Calculated properties

Interstitial Ag in Al50N50 glass (site-to-site average) was studied in DFT-HSE06 (remark: this method missed its lab check in oxides; a learned potential made the glass; only 2 of 6 sites gave a value), where its ε_vert(+3→+2) − E_VBM equals 0.87 eV, its E_CBM − ε_vert(+3→+2) equals 2.58 eV, its ε_vert(+2→+3) − E_VBM equals -0.82 eV and its E_CBM − ε_vert(+2→+3) equals 4.30 eV.
Mo incorporated on the Al site in Al40O60 glass (site-to-site average) was studied in DFT-HSE06 (remark: this method missed its lab check; a learned potential made the glass; often inside a band), where its ε_vert(+2→+3) − E_VBM equals -0.23 eV and its E_CBM − ε_vert(+2→+3) equals 5.69 eV.
Be incorporated on the Si site in Si33.33O66.67 glass (site-to-site average) was studied in DFT-HSE06 (remark: this method missed its lab check; a learned potential made the glass; HSE06 spreads holes too much in silica; often inside a band), where its ε_vert(0→-1) − E_VBM equals 7.03 eV and its E_CBM − ε_vert(0→-1) equals 0.46 eV.
Within DFT-HSE06, H incorporated on the O site in Al25Si12.5O62.5 glass (site-to-site average) (remark: this method missed its lab check; a learned potential made the glass; HSE06 spreads holes too much in silica) is found to have an ε_vert(0→+1) − E_VBM of 2.23 eV and an E_CBM − ε_vert(0→+1) of 3.50 eV.
B on Hf's site in amorphous La2Hf2O7 (mean over sites) was studied in DFT-HSE06 (remark: this method missed its lab check; a learned potential made the glass; only 3 of 6 sites gave a value), where its ε_vert(0→-1) − E_VBM equals 2.56 eV and its E_CBM − ε_vert(0→-1) equals 2.83 eV.
Cl incorporated on the O site in Hf18.18Si18.18N18.18O45.45 glass (site-to-site average) was studied in DFT-HSE06 (remark: this method missed its lab check in oxides; a learned potential made the glass; only 1 of 6 sites gave a value), where its ε_vert(-1→0) − E_VBM equals 0.85 eV and its E_CBM − ε_vert(-1→0) equals 3.77 eV.
Within DFT-HSE06, Ca incorporated on the In site in In40O60 glass (site-to-site average) (remark: this method missed its lab check; a learned potential made the glass; often inside a band) is found to have an ε_vert(0→-1) − E_VBM of 2.39 eV and an E_CBM − ε_vert(0→-1) of -0.23 eV.
Within DFT-HSE06, interstitial Zn in Zr33.33O66.67 glass (site-to-site average) (remark: this method missed its lab check; a learned potential made the glass) is found to have an ε_vert(+1→+2) − E_VBM of 2.19 eV, an E_CBM − ε_vert(+1→+2) of 2.99 eV, an ε_vert(+1→0) − E_VBM of 4.56 eV, an E_CBM − ε_vert(+1→0) of 0.62 eV, an ε_vert(0→+1) − E_VBM of 2.26 eV and an E_CBM − ε_vert(0→+1) of 2.95 eV.
Within DFT-HSE06, Au incorporated on the Al site in Al42.86N14.29O42.86 glass (site-to-site average) (remark: this method missed its lab check in oxides; a learned potential made the glass; only 3 of 6 sites gave a value) is found to have an ε_vert(+1→0) − E_VBM of 2.62 eV and an E_CBM − ε_vert(+1→0) of 2.05 eV.
Pt incorporated on the Ga site in Ga40O60 glass (site-to-site average) was studied in DFT-HSE06 (remark: this method missed its lab check; a learned potential made the glass), where its ε_vert(-3→-2) − E_VBM equals 2.37 eV and its E_CBM − ε_vert(-3→-2) equals 1.38 eV.
Be incorporated on the Ta site in Ta28.57O71.43 glass (site-to-site average) was studied in DFT-HSE06 (remark: this method missed its lab check; a learned potential made the glass), where its ε_vert(-2→-3) − E_VBM equals 3.45 eV and its E_CBM − ε_vert(-2→-3) equals 1.43 eV.
The O vacancy in Y40O60 glass (site-to-site average) was studied in DFT-HSE06 (remark: this method missed its lab check; a learned potential made the glass), where its ε_vert(+1→+2) − E_VBM equals 2.67 eV, its E_CBM − ε_vert(+1→+2) equals 2.53 eV, its ε_vert(-1→0) − E_VBM equals 3.84 eV and its E_CBM − ε_vert(-1→0) equals 1.35 eV.
Interstitial N in amorphous Si3N4 (mean over sites) was studied in DFT-HSE06 (remark: this method missed its lab check in oxides; a learned potential made the glass; only 2 of 6 sites gave a value), where its ε_vert(-3→-2) − E_VBM equals 1.18 eV and its E_CBM − ε_vert(-3→-2) equals 2.99 eV.
Interstitial Ca in La40O60 glass (site-to-site average) was studied in DFT-HSE06 (remark: this method missed its lab check; a learned potential made the glass; only 1 of 4 sites gave a value), where its ε_vert(0→+1) − E_VBM equals 3.67 eV and its E_CBM − ε_vert(0→+1) equals 1.16 eV.
C replacing O in non-crystalline In–Ga–Zn–O (14.3 at.% In, 14.3 at.% Ga, 14.3 at.% Zn and 57.1 at.% O) (site average) was studied in DFT-HSE06 (remark: this method missed its lab check; a learned potential made the glass; only 1 of 6 sites gave a value), where its ε_vert(+1→0) − E_VBM equals 3.27 eV and its E_CBM − ε_vert(+1→0) equals -0.48 eV.